a-Te0.5Ge0.45Se0.05; r²SCAN+rVV10 (remark: a learned potential made the glass); harmonic heat capacity (500 K) 0.246 J/(g K); harmonic heat capacity (600 K) 0.246 J/(g K)
ordered Ta0.25Nb0.75Zn2 (P3m1); r2SCAN; unscreened plasma energy of free electrons 2.43 eV; least unscreened plasma energy over polarisations 2.29 eV; lowest plasmon 16.87 eV; plasmonic quality −ε1/ε2 at 633 nm 0.20; sunlight absorbed by an opaque piece 41 %; daylight through a 10 nm film 25 %